Crystal  Symmetry  Method  Result
CuPd₂Sn  P4/mmm  TM  volume of the unit cell (Z = 1) 60.44 Å³
HfZn₂Zr₃  P4mm  HSE06  cell volume V 122.5 Å³; number of formula units Z 1; volume per atom 20.42 Å³
Pd2AgZn  Fm-3m  HSE06  cell volume V (16 atoms) 244.6 Å³
cinnabar-type HgSe  P3221  PBEsol  cell volume 151.9 Å³; number of atoms in the cell 6; volume per atom 25.31 Å³
B₂CaSe₆Sr₂  C2/m  HSE06  unit-cell volume 577.8 Å³; number of atoms in the cell 22
InS₂  C2/m  LDA  unit-cell volume 258.3 Å³; number of atoms in the cell 12
GeO₇Sc₂Si  P2₁  rigid-ion Morse (force field)  unit-cell volume 264.2 Å³; number of formula units Z 2
FeCrTe  F-43m  PBEsol  cell volume (Z = 4) 190.4 Å³
C₂Ta₃W  P3m1  r2SCAN  unit cell volume (6 atoms) 80.64 Å³; volume per atom 13.44 Å³
Pb6Se5  C2/m  r2SCAN  conventional cell volume 672.4 Å³; number of atoms in the cell 22
Cs₂F₆NaW  Fm3̄m  PET-MAD-S 1.6 (machine-learned potential)  unit cell volume (40 atoms) 675.8 Å³
AlFe₂Ge  Fm3̄m  mBEEF  volume of the unit cell (Z = 4) 178.2 Å³
PtSe₂Te₂Zr  P3̄m1  rev-vdW-DF2  unit cell volume (Z = 1) 149.0 Å³; volume per atom 24.83 Å³
Au3In2Sn  P21/m  PBEsol  cell volume 257.1 Å³; number of atoms in the cell 12; volume per atom 21.43 Å³
CuRh₂  I4/mcm  MACE-MPA-0 (machine-learned potential)  unit-cell volume 164.9 Å³; number of atoms in the cell 12
CdO₂Sn  P4mm  LDA  cell volume 251.0 Å³; number of atoms in the cell 16
HfP₂Sc  R3̄m  r2SCAN  volume of the unit cell (hexagonal axes, 12 atoms) 218.8 Å³
AgAuY₆Zn₄  I4/mmm  LDA  conventional cell volume 508.3 Å³; number of atoms in the cell 24; volume per atom 21.18 Å³
tetragonal barium peroxide  I4/mmm  PW91  cell volume (Z = 2) 103.0 Å³
MoP2  C2/m  LDA  volume of the unit cell (12 atoms) 170.6 Å³
BaSr3IrS6  R-3c  PBEsol  unit cell volume (hexagonal axes) 1569 Å³; number of atoms in the cell 66; volume per atom 23.78 Å³
Al₅Nb  P6₃22  PET-MAD-S 1.6 (machine-learned potential)  unit-cell volume (Z = 2) 191.6 Å³
titanium monosilicide (TiSi)  Cmmm  MACE-MPA-0 (machine-learned potential)  unit-cell volume (4 atoms) 57.73 Å³
AlN₂Sc  P4/mmm  r2SCAN  unit-cell volume (4 atoms) 40.15 Å³; volume per atom 10.04 Å³